## Al2CaTe4 (space group P4/nbm, No. 125), -0.5% (001) biaxial strain
WC results
volume: 30.0 Å³ per atom

## Sn2Mg2Sr (space group I4/mmm, No. 139)
PET-OMat-S (machine-learned potential) results
volume: 28.8 Å³ per atom

## ScSrAs (space group P4/nmm, No. 129)
r2SCAN+rVV10 results
volume: 29.3 Å³ per atom

## TiGeSe (space group P4/nmm, No. 129)
PBEsol results
volume: 16.6 Å³ per atom